DFT results

CuAsTeSe (Pnma), temperature: 600, bands: hse06, carriers: holes, doping: 19
functional: AMSET without the carriers' screening of phonons (r2SCAN's bands fitted to HSE06's, with spin-orbit coupling)
AMSET thermopower at 600 K for 10¹⁹ cm⁻³ hole doping: 438 μV/K
p-type PF_max (AMSET, 600 K): 25.2 μW/(cm K²)
p-type PF_max (AMSET, best axis, 600 K): 42.7 μW/(cm K²)
AMSET p-type PF_best/PF_worst at 600 K and the optimal doping for the best axis: 4.0
maximum p-type thermoelectric figure of merit at 600 K (assumed κL): 0.97